Computed values

K₂SnPbF₆ (potassium tin lead fluoride) [Pm]; LDA; unit cell volume: 183.1 Å³; number of formula units Z: 1
Mg₁₀AlAs (magnesium aluminum arsenide) [Amm2]; PBEsol; unit-cell volume: 508.9 Å³; number of atoms in the cell: 24
Rb₂SF₄Cl₂ [I4/m]; HSE06; conventional cell volume: 446.9 Å³; number of formula units Z: 2
SbAsI₆ [R3]; r²SCAN+D3(BJ); unit cell volume (hexagonal axes, 24 atoms): 950.2 Å³
Mg₃Hf₂O₇ (magnesium hafnium oxide) [Cmc2₁]; MACE-MPA-0 (machine-learned potential); unit cell volume (Z = 4): 558.1 Å³
Pt₄GeV [P6̄m2]; r²SCAN; unit cell volume (Z = 1): 90.88 Å³
Sr₂OTe [Cmcm]; MACE-MPA-0 (machine-learned potential); unit cell volume (Z = 4): 461.4 Å³; volume per atom: 28.84 Å³
Cs₂AuAs (cesium gold arsenide) [Cmcm]; r²SCAN; conventional cell volume: 591.8 Å³; number of atoms in the cell: 16; volume per atom: 36.99 Å³
MgGa₃SnP₅ (magnesium gallium tin phosphide) [C222₁]; r²SCAN; unit cell volume: 880.4 Å³; number of formula units Z: 4
Rb32AcTi7O31F [P1]; r²SCAN; unit cell volume (Z = 1): 1580 Å³; volume per atom: 21.94 Å³
CdI2-type RhTe₂; optB86b-vdW; cell volume V (Z = 1): 72.30 Å³
YAlScGaN4 [Cm]; r²SCAN; unit cell volume: 190.4 Å³; number of atoms in the cell: 16